Calculated properties

AuCuO₄Zn [Imma] | r2SCAN meta-GGA | effective mass of electrons along the crystallographic b axis: 0.85 mₑ | electron effective mass along the a axis: 0.88 mₑ
ClF3 [Pnma] | r2SCAN+rVV10 | electron effective mass along the a axis: 3.1 mₑ | me* along c: 7.2 mₑ | effective mass of electrons along the crystallographic b axis: 14 mₑ
CdInP₂Rb [C2/m] | r2SCAN+rVV10 | effective mass of electrons along the crystallographic b axis: 0.12 mₑ | electron effective mass at 9° from the normal to the bc plane: 0.19 mₑ | electron effective mass me* at 9° from c: 0.28 mₑ
Y2MnGe4O12 [Cmme] | r2SCAN+U | me* along c: 0.42 mₑ | electron effective mass along the a axis: 0.42 mₑ | effective mass of electrons along the crystallographic b axis: 0.43 mₑ
BaIn₂O₆Sr₂ [I4/mmm] | r2SCAN meta-GGA | mn* parallel to the (001) plane: 0.30 mₑ | me* along c: 0.78 mₑ
AuCuF₈Na₂ [P1̄] | r2SCAN meta-GGA | conduction-band effective mass along the [11̄0] axis: 3.4 mₑ
U₂Cm₃O₁₀ [Cm] | r2SCAN+U | electron effective mass at 3° from the normal to the ab plane: 4.6 mₑ | effective mass of electrons along the crystallographic b axis: 5.0 mₑ
cadmium oxide [P3m1] | r2SCAN meta-GGA | mn* parallel to the (001) plane: 0.058 mₑ | me* along c: 0.079 mₑ [lab value: CdO (Fm-3m): electron mass 0.3 m_e]
Rb2Ce2NpS6 [C2/m] | r2SCAN+rVV10 | effective mass of electrons along the crystallographic b axis: 10 mₑ | effective electron mass at 4° to the a direction: 30 mₑ
YRhH6 [R-3m] | r2SCAN meta-GGA | mn* parallel to the (001) plane: 0.54 mₑ | me* along c: 0.56 mₑ
AgF₁₀Sr₄ [R3̄m] | r2SCAN meta-GGA | mn* parallel to the (001) plane: 2.2 mₑ
O₈PtRb₃Y₃ [R3̄m] | r2SCAN meta-GGA | mn* parallel to the (001) plane: 0.82 mₑ | me* along c: 1.8 mₑ
α-cesium perrhenate | r2SCAN meta-GGA | mn* parallel to the (001) plane: 2.7 mₑ | me* along c: 8.0 mₑ
C₁₇H₁₇NO₄Zn [C2] | r2SCAN+rVV10 | me* along c: 2.1 mₑ | effective mass of electrons along the crystallographic b axis: 2.1 mₑ
AgCdCl₄Cu [Imma] | r2SCAN meta-GGA | effective mass of electrons along the crystallographic b axis: 0.31 mₑ | electron effective mass along the a axis: 0.35 mₑ | me* along c: 0.36 mₑ
InGaF6 [R-3] | r2SCAN meta-GGA | mn* parallel to the (001) plane: 0.54 mₑ | me* along c: 0.48 mₑ